First-principles data

At the r2SCAN level, Pt9Fe2Mo (P4/mmm) shows an E_form of -0.3 eV per atom.
At the Meep, on r2SCAN+rVV10 with the gap of HSE06 level, Pb3GeO5 (P2_1) shows a 248 nm extinction ratio as a wire-grid polarizer of 27.8 dB and a wire-grid polarizer transmittance at 248 nm of 44 %.
At the r2SCAN level, PtRu5 (Amm2) shows a plasma energy of 6.07 eV, an RMS Fermi velocity of 5.16 ×10⁵ m/s, a ρλ of 7.41 ×10⁻¹⁶ Ω m², a smallest principal plasma frequency of 4.80 eV, a max. plasma freq. of 7.19 eV and a product of resistivity and electron mean free path along the most favourable axis of 5.50 ×10⁻¹⁶ Ω m².
According to r2SCAN, CuPt2Pd5 (Immm) has a worst-axis ρ_0λ of 6.05 ×10⁻¹⁶ Ω m².